Calculated properties

r²SCAN run on Tl2Fe2USe4 (C2/m, no. 12) finished: energy above the convex hull = 66 meV per atom, E_coh per atom = 3.97 eV atom⁻¹, electronic density of states at the Fermi level N(EF) = 0.22 per eV per atom, bare linear specific-heat coefficient γb = 4.68 mJ/(mol K²), crystallographic density Dx = 7.75 g cm⁻³, formation energy with SOC = -0.709 eV atom⁻¹